LDA run on La2Co2PbGe3Si2 (Iba2, #45) finished: density of states within about 0.4 eV of the Fermi level = 0.384 states/eV per atom
r²SCAN run on V3PdN (Cmcm, #63) finished: magnetic moment = 0.0 μB/atom
r2SCAN+rVV10 run on Al3Te3I (Pnma, #62) finished: energy above hull = 0.0 meV/atom, cohesive energy = 3.43 eV/atom, density = 4.25 g/cm³, formation energy with spin-orbit coupling = -0.535 eV/atom
PBEsol run on Cu2ZrP2 (P-3m1, #164) finished: lowest optical phonon at the zone centre (negative if imaginary) = 110.4 cm⁻¹
r²SCAN run on Au4InSb (P2/c) finished: colour CIELAB (L*) = 88, colour CIELAB (a*) = -1, colour CIELAB (b*) = 7, colour CIELAB (C*) = 7
r²SCAN run on ordered Mg4In0.5Ga2.5 (I-4, #82) finished: electrons per atom (filled shells, Ga 4p) = 3.0, band centre from the Fermi level (filled shells, Ga 4p) = -2.49 eV
PBEsol+DMFT run on TiMnTe4 (P-3m1, #164), +0.75% shear strain between [11-20] and [0001] finished: largest lasting moment of a d shell in the paramagnet = 3.090 μB, largest instantaneous moment of a d shell = 3.324 μB
r²SCAN run on FeZn2 (Cmcm, #63) finished: interband ε2 (0.5 eV) = 43, interband ε2 (0.75 eV) = 42, interband ε2 (1 eV) = 32, interband ε2 (1.25 eV) = 23, interband ε2 (1.5 eV) = 19, interband ε2 (2 eV) = 19
r²SCAN run on FeB-type TiB finished: plasma energy = 4.5 eV, root mean square Fermi speed = 0.42 ×10⁶ m/s, states of both spins at Fermi level = 0.45 per eV per atom, electron phonon coupling lambda = 0.29, transport electron phonon coupling = 0.34, phonon energy below which half of the transport coupling lies = 34 meV
r2SCAN+U shifted to the HSE06 gap run on Li2MnF5 (C2/c, #15) finished: onset of direct absorption at 1 per μm = 4.23 eV, computed onset above band gap = 0.01 eV, onset of direct absorption at 10 per μm = 6.88 eV, direct absorption at 589 nm = 0.00 per μm, efficiency of an ideal solar cell 0.5 μm thick by direct absorption = 0.0 %
r²SCAN run on Na2Mo3Te3O16 (C2, #5) finished: magnetic moment = 0.0 μB/atom
SevenNet-0 (machine-learned potential) run on LaAuIn5 (P4/mmm) finished: formation energy = -0.4 eV/atom